First-principles data

Ge2BiSbSe5 in R3m | rev-vdW-DF2 | volume of the conventional unit cell (hexagonal axes) 708.8 Å³ | number of formula units Z 3 | volume per atom 26.25 Å³